Calculated properties

B2NaS6Tl [P1, #1] by r²SCAN+rVV10 => unit cell volume (Z = 1) 202.5 Å³, volume per atom 20.25 Å³
Cl3CsSn [Pnma, #62] by PBEsol => cell volume (Z = 4) 620.8 Å³
GeK2O4Zn [Pca2_1, #29] by r2SCAN => cell volume V (64 atoms) 969.6 Å³
antiperovskite InNSc3 [Pm-3m, #221] by mBEEF => cell volume V (Z = 1) 89.64 Å³, volume per atom 17.93 Å³
Al2GaInN4 [R3m, #160] by LDA => volume of the unit cell (hexagonal axes) 279.2 Å³, number of formula units Z 3
GeNiSc2 [Pmn2_1, #31] by PBE => volume of the unit cell (Z = 2) 144.6 Å³
Mg5Pd [P4/mmm, #123] by SevenNet-0 (machine-learned potential) => volume of the unit cell 122.7 Å³, number of formula units Z 1
Cu2MgSiTe4 [I-4, #82] by PET-OMat-S (machine-learned potential) => cell volume V (16 atoms) 454.5 Å³
Sn4Te3Se [R3m] by PBEsol => unit cell volume (hexagonal axes, 24 atoms) 729.7 Å³
CeLaCd3Pb3 [P-4m2] by PBEsol => cell volume V (8 atoms) 207.7 Å³
CeCo9Si4 [I4/mcm] by r2SCAN => volume of the conventional unit cell 684.3 Å³, number of formula units Z 4
CuGe3Sr [I4mm, #107] by PBEsol => unit cell volume 195.0 Å³, number of formula units Z 2, volume per atom 19.50 Å³
Ga5N3P2 [R-3m, #166] by PET-OMAD-S (machine-learned potential) => cell volume V (hexagonal axes, 30 atoms) 360.0 Å³, volume per atom 12.00 Å³
InSn [I-4m2, #119] by PBE => unit cell volume 113.0 Å³, number of atoms in the cell 4, volume per atom 28.26 Å³
Al2Au4Hf3 [C2/m, #12] by r2SCAN => unit cell volume 322.7 Å³, number of atoms in the cell 18
C10H6N2O4S [P-1, #2] by r²SCAN+rVV10 => unit cell volume 476.1 Å³, number of atoms in the cell 46
HfNiRh5V [P4/mmm, #123] by PBEsol => volume of the unit cell (Z = 1) 108.8 Å³
C2DyMn2 [Fddd, #70] by PBE => cell volume (40 atoms) 460.4 Å³, volume per atom 11.51 Å³
tetragonal LaVO4 [I41/amd] by r2SCAN => unit-cell volume 364.7 Å³, number of atoms in the cell 24
As2BGa2P [Imm2, #44] by r²SCAN+D3(BJ) => conventional cell volume (12 atoms) 221.4 Å³
Sr2TiSnO6 [I4/m] by PBE => cell volume 259.6 Å³, number of formula units Z 2
B3N2As [C2/m] by PBE => cell volume V 245.3 Å³, number of atoms in the cell 24
Be2MgS2Se2Zn [P2, #3] by PBEsol+U => unit-cell volume (8 atoms) 148.9 Å³
Ce2GaLiS5 [Cmc2_1, #36] by r2SCAN => conventional cell volume (36 atoms) 758.5 Å³
Cs2MnFeS4 [Imm2] by PET-OMat-S (machine-learned potential) (remark: not the ground state) => unit cell volume 473.3 Å³, number of atoms in the cell 16
GaHf2 [I4/mmm, #139] by N12 => unit cell volume (6 atoms) 115.6 Å³
In3La4Mg [R-3m, #166] by rev-vdW-DF2 => unit-cell volume (hexagonal axes, Z = 3) 746.0 Å³
AuGeZr [P-6m2, #187] by PET-OMAD-S (machine-learned potential) => cell volume 107.9 Å³, number of atoms in the cell 6
BrClK2 [C2/m, #12] by r2SCAN => volume of the conventional unit cell (16 atoms) 536.4 Å³
KLiBa2Ag2Po2Te4 [Pmmn] by r²SCAN+rVV10 => conventional cell volume 757.2 Å³, number of formula units Z 2
CrF8Na2Sc [Cmmm, #65] by r²SCAN+U => unit cell volume 314.4 Å³, number of formula units Z 2, volume per atom 13.10 Å³
half-Heusler NiSbZn by PET-OMat-S (machine-learned potential) => unit cell volume (12 atoms) 210.0 Å³